Formula  Symmetry  Method  Remark  Result
Cs5Cu4O9  Immm  r2SCAN meta-GGA  -  total magnetic moment per formula unit 0.00 μB
Sr₂Ge₃O₈  No. 12  r2SCAN meta-GGA  -  net magnetic moment 0.00 μB/formula unit
Al₂CoCu₂  No. 139  MS-PBEl  other calculations of this phase find no net moment  total magnetic moment 0.51 μB per formula unit
Rb₂MgI₄  No. 11  r²SCAN+rVV10  -  M_tot 0.00 μB per formula unit
Sn₂AsSe  No. 123  DFT (PBEsol)  -  total spin moment 0.00 μB per formula unit
U₅Re₃C₈  No. 127  r2SCAN meta-GGA  -  total spin moment 1.68 μB per formula unit
Mg19TiO20  Cmmm  r2SCAN meta-GGA  -  total magnetic moment 0.00 μB/formula unit
CdCrSi4O10  P4/ncc  LDA+U  another spin order may be lower  total magnetization per formula unit 4.0 μ_B
In₂TeO₆  No. 149  HSE06 hybrid DFT  -  magnetic moment per formula unit 0.00 μB
Cd₃(SH)S₂Cl  No. 15  r2SCAN meta-GGA  -  magnetic moment 0.00 μB/formula unit
Nb2FeIr3  Cmmm  r²SCAN+rVV10  another spin order may be lower  total magnetic moment 1.25 μB/formula unit
Sc₂Ti₂B₅C  No. 63  r2SCAN meta-GGA  -  magnetic moment 0.00 μB per formula unit
Na2MnGeS4  I-4  r2SCAN meta-GGA  -  total spin moment 0.00 μB/formula unit
LiCr₃Mn₂O₈  No. 166  PBE+U  another spin order may be lower  total magnetic moment per formula unit 17.00 μB
BiNi₂ScO₆  No. 146  r²SCAN+U  -  total magnetic moment 0.00 μB/formula unit
PdAgSn2  P-3m1  r2SCAN meta-GGA  -  net moment 0.00 μB/formula unit